Computed values

When Ruddlesden-Popper Sr2TiO4 (I4/mmm) is calculated with MACE-MPA-0 (machine-learned potential), the volume of the unit cell is 196.0 Å³, the number of formula units Z is 2 and the volume per atom is 14.00 Å³.
When C<sub>10</sub>H<sub>14</sub>N<sub>4</sub>O<sub>4</sub>S (Fdd2) is calculated with r²SCAN+rVV10, the volume of the unit cell is 2484 Å³, the number of atoms in the cell is 264 and the volume per atom is 9.410 Å³.
We ran DFT (PBEsol) on FePt<sub>3</sub> (P4/mmm) and found that its volume of the unit cell is 57.43 Å³ and its number of formula units Z is 1.
We ran r2SCAN meta-GGA on Au<sub>2</sub>PdSn (I-4m2) and found that its volume of the unit cell is 142.8 Å³ and its number of formula units Z is 2.
When Pt<sub>6</sub>Si<sub>3</sub>Ge (C2/m) is calculated with r2SCAN meta-GGA, the volume of the unit cell is 306.7 Å³, the number of formula units Z is 2 and the volume per atom is 15.33 Å³.
When InB<sub>3</sub>Sb<sub>2</sub>As<sub>2</sub> (R3m) is calculated with PET-OMAD-S (machine-learned potential), the volume of the unit cell (hexagonal axes, Z = 3) is 454.0 Å³.
When TaNiCuSi2 (I-4m2) is calculated with SevenNet-0 (machine-learned potential), the volume of the unit cell is 132.6 Å³ and the number of atoms in the cell is 10.
When TiCo<sub>2</sub>Al<sub>5</sub> (I4/mmm) is calculated with r2SCAN meta-GGA, the volume of the unit cell is 216.3 Å³ and the number of formula units Z is 2.
When SnGe2STe2 (P3m1) is calculated with r2SCAN meta-GGA, the volume of the unit cell is 164.0 Å³ and the number of formula units Z is 1.
We ran r2SCAN meta-GGA on Hg<sub>3</sub>F<sub>7</sub> (C2/m) and found that its volume of the unit cell is 594.4 Å³ and its number of formula units Z is 4.
When NaTl<sub>4</sub> (C2/m) is calculated with r2SCAN meta-GGA, the volume of the unit cell is 292.3 Å³ and the number of formula units Z is 2.
We ran r2SCAN meta-GGA on YMgPd (P-62m) and found that its volume of the unit cell (Z = 3) is 194.9 Å³.
We ran r2SCAN meta-GGA on rhombohedral BiAlO3 (R3c) and found that its volume of the unit cell (hexagonal axes) is 330.8 Å³ and its number of formula units Z is 6.
When NaSO<sub>4</sub> (P-1) is calculated with DFT (PBEsol), the volume of the unit cell (12 atoms) is 156.1 Å³.
When Mo<sub>3</sub>Ge (P6<sub>3</sub>/mmc) is calculated with DFT (PBEsol), the volume of the unit cell (Z = 2) is 119.8 Å³ and the volume per atom is 14.97 Å³.
When Ba<sub>4</sub>Ge<sub>3</sub>S<sub>9</sub>Cl<sub>2</sub> (P6<sub>3</sub>) is calculated with PBE0, the volume of the unit cell (36 atoms) is 1039 Å³ and the volume per atom is 28.86 Å³.
When HgSnBi<sub>2</sub> (Pmmn) is calculated with r²SCAN+rVV10, the volume of the unit cell (Z = 2) is 233.4 Å³.
When ThSbSe (P4/nmm) is calculated with r²SCAN+rVV10, the volume of the unit cell is 160.1 Å³, the number of formula units Z is 2 and the volume per atom is 26.69 Å³.
We ran rev-vdW-DF2 on hexagonal mercuric oxide (remark: doubtful) and found that its volume of the unit cell is 99.85 Å³ and its number of atoms in the cell is 6.
When InGa<sub>3</sub>As<sub>2</sub>P<sub>2</sub> (Amm2) is calculated with DFT (PBEsol), the volume of the unit cell (16 atoms) is 362.5 Å³ and the volume per atom is 22.66 Å³.
When BAl<sub>2</sub>Sb<sub>3</sub> (P3m1) is calculated with DFT (PBEsol), the volume of the unit cell (6 atoms) is 153.0 Å³.
We ran rVV10 on Mg4IrRhSn2 (P-6m2) and found that its volume of the unit cell is 159.2 Å³ and its number of formula units Z is 1.
When NiCuGaAl (F-43m) is calculated with SevenNet-l3i5 (machine-learned potential), the volume of the unit cell (Z = 4) is 203.9 Å³.
We ran r2SCAN meta-GGA on V5Sn (Cmmm) and found that its volume of the unit cell is 173.9 Å³, its number of atoms in the cell is 12 and its volume per atom is 14.49 Å³.